Formula & Space group & Case & Functional & Remark & Result \\
\hline
NiO₂ & R3̄m & - & r2SCAN+U+rVV10 & - & E_f -0.67 eV/atom \\
Y₁₂Co₆Al & Im3̄ & - & DFT-r2SCAN & - & compression modulus 52 GPa \\
Al₂O₃-SnO₂-ZnO glass (36 mol% ZnO and 24.2 mol% Al₂O₃, balance SnO₂) & - & - & r2SCAN+rVV10 & a learned potential made the glass & average Al Born effective charge Z* 2.82 e; average O Born effective charge Z* -1.95 e; average Sn Born effective charge Z* 3.87 e; average Zn Born effective charge Z* 2.13 e \\
Tl₂BeSiS₄ & C2 & - & DFT-r2SCAN & - & volumetric mass density 4.90 g/cm^3; E_hull (compound itself excluded from the hull) 36 meV atom⁻¹; cohesive energy 3.84 eV/atom \\
BaAg₂GeSeS₃ & P1 & n-type conduction & HSE06+SOC & - & max. power factor/τ (Seebeck magnitude ≥ 100 μV/K, T = 300 K) 4.2 ×10¹⁰ W/(m K² s) \\
Pd₂PtAg & R3̄m & - & DFT-r2SCAN & - & reflectivity for light of wavelength 450 nm 63 %; reflectivity for light of wavelength 550 nm 64 %; reflectivity for light of wavelength 633 nm 69 %; reflectivity for light of wavelength 650 nm 69 % \\
CaIrO₃ & Pnma & at 300 K & DFT-r2SCAN & - & cubic anharmonicity of the forces at classical thermal amplitudes as a percentage of the harmonic term 17; percentage of the inverse lifetime of heat-carrying phonons due to four-phonon collisions 10; percentage of κ_lat carried by phonon coherences 4 \\
PrCuS₂(110) deposited on CuAlTe₂(103) & - & - & r2SCAN+rVV10 & - & work of separation W_sep 0.559 J/m2; closest atomic contact across the interface 2.27 Å; interfacial dipole energy -0.769 eV \\
CaGeS2O8 & R-3m & - & DFT-PBEsol & - & hole eff. mass (directional harmonic avg.) 1.325 mₑ \\
L12 TaIr3 & Pm-3m & - & PBEsol+SOC & - & EPC constant λ 0.21; partial λ of the lowest three phonon branches relative to λ_tot 17 %; Tc 0.00 K; anisotropic superconducting transition temperature 0.00 K; γ (with electron-phonon mass enhancement) 3.9 mJ/(K² mol of formula units); spin-summed Fermi-level DOS 0.34 per eV per atom \\
Cd₄Zn₄S₇Se & P3m1 & on the lattice of Mg4Zn4S7Se & DFT-HSE06 & - & theoretical minimum direct band gap 1.935 eV \\
ordered Hf₀.₇₅Zr₀.₂₅O₂ & P1̄ & hafnium-site vacancy (VHf), site 2i at 0.22 0.21 0.48, in the growth that favours it most & r2SCAN with HSE06 band edges & further charges may be stable & defect formation energy of the +2 charge state for EF at the valence band edge 5.84 eV; defect formation energy of the +1 charge state for EF at the valence band edge 5.67 eV; defect formation energy of the 0 charge state for EF at the valence band edge 6.45 eV; defect formation energy of the -1 charge state for EF at the valence band edge 8.31 eV; defect formation energy of the -2 charge state for EF at the valence band edge 10.38 eV; defect formation energy of the -3 charge state for EF at the valence band edge 11.94 eV \\
Al₃PSb₂ & I4̄m2 & at 3 GPa & DFT-r2SCAN & - & frequency of the lowest Γ-point optical mode (negative values denote imaginary frequencies) 60.78 cm-1; lattice thermal conductivity at 300 K, averaged over x, y and z 32.40 W/(m K); lattice thermal conductivity perpendicular to the c axis at 300 K 35.82 W/(m K); isotopically pure lattice thermal conductivity κ_pure at 300 K, averaged over x, y and z 32.95 W/(m K) \\
PbSmCuSe₃ & Cmcm & - & r2SCAN+rVV10 & 4f levels left out & formation energy relative to the convex hull 14 meV atom⁻¹; volumetric mass density 7.43 g/cm^3; formation energy per atom including spin-orbit coupling -1.149 eV/atom \\
LaCu₂GeSi & I4mm & - & DFT-r2SCAN & - & mean Bader effective charge QB of La 1.52 e; mean Bader effective charge QB of Cu -0.23 e; mean Bader effective charge QB of Ge -0.67 e; mean Bader effective charge QB of Si -0.39 e \\
AuSO₄ & C2/c & - & DFT-r2SCAN & - & Vzz at the S nucleus -0.61 ×10²¹ V/m²; absolute value of the nuclear quadrupole coupling constant of sulfur 1.03 MHz; frequency of the uppermost S NQR line 0.517 MHz \\